Calculated properties

| crystal | space group | case | theory | remark | result |
|---|---|---|---|---|---|
| Pd$_2$Se$_2$IBr$_3$ | Pm | - | r2SCAN+rVV10 | - | lowest optical phonon frequency at Γ (imaginary shown as negative) -68.53 cm-1 |
| Sc$_5$Se$_4$ | I4/m | - | r²SCAN | - | modulus of elasticity in shear 26 GPa; Young's modulus 68 GPa |
| ScGa$_3$N$_4$ | Cm | - | r²SCAN | - | theoretical minimum direct energy gap 2.67 eV |
| AcCo2PaO6 | R-3 | - | r2SCAN+U shifted to the HSE06 gap | - | n(E ⊥ c) at 589 nm 2.02; index of refraction along c at a wavelength of 589 nm 1.96 |
| Tl$_2$MnScO$_6$ | P1 | - | r2SCAN shifted to the HSE06 gap | - | long-wavelength refractive index 2.39; electronic dielectric constant 5.69; refractive index at 589 nm 2.43; birefringence in the long-wavelength limit 0.195; optical anisotropy Δn (589 nm) 0.296; energy at which direct absorption first reaches 1 per micrometre 1.65 eV |
| BaCaBiTaO$_6$ | R3 | - | r2SCAN+D3(BJ) | doubtful | reciprocal of the direction-averaged inverse hole effective mass 0.962 m0 |
| PbAuF$_5$ | C2/c | (20$\bar{1}$) face | r2SCAN+rVV10 | - | surface energy per unit area 0.36 J/m2 |
| Ti$_3$CoPt$_2$Si$_3$ | P3m1 | (0001) biaxial strain, ε = +2% | PBEsol | - | volume 16.3 Å³/atom |
| BaMg$_2$Pb$_2$ | P4/nmm | mobile holes (h⁺) | HSE06+SOC | - | S (600 K, doping 1e+18 cm⁻³) -38 μV K⁻¹; S (600 K, doping 1e+19 cm⁻³) -38 μV K⁻¹; S (600 K, doping 1e+20 cm⁻³) -43 μV K⁻¹; S (600 K, doping 1e+21 cm⁻³) -57 μV K⁻¹ |
| CdGaF$_5$·7H$_2$O | P$\bar{1}$ | - | r2SCAN+rVV10 | - | EFG tensor eigenvalue V$_{zz}$ for Cd 1.49 ×10²¹ V/m²; electric field gradient asymmetry η at the cadmium nucleus 0.68; EFG tensor eigenvalue V$_{zz}$ for Ga 1.90 ×10²¹ V/m²; electric field gradient asymmetry η at the gallium nucleus 0.10; magnitude of C$_Q$(Ga) 7.84 MHz; highest Ga NQR frequency 3.93 MHz |
| FePd3Al4 | P4/mmm | - | r²SCAN | - | logarithmic volume derivative of the magnetic moment 3.53; bulk modulus of elasticity 156 GPa |
| ScZrCoRu | F$\bar{4}$3m | - | r²SCAN | - | CIE L* 77; a* (CIELAB colour) -1; color parameter b* 2; C* 3 |
| Zr$_3$Ru$_2$In | P4/mmm | - | r²SCAN | - | avg. Bader vol. (Zr) 14.7 Å3; avg. Bader vol. (Ru) 21.8 Å3; avg. Bader vol. (In) 26.2 Å3 |
| MnTeO$_2$ | R$\bar{3}$m | - | r2SCAN+U | - | E$_f$ -1.32 eV atom⁻¹ |
| Mg2Ga2Te2S3 | P-3m1 | - | DD-RSH-CAM with spin-orbit coupling | - | theoretical band-gap energy 2.14 eV |
| In$_2$Ga$_4$SeS$_5$ | Cm | - | HSE06+D3(BJ) | - | theoretical lowest direct band-gap energy E$_{dir}$ 1.984 eV |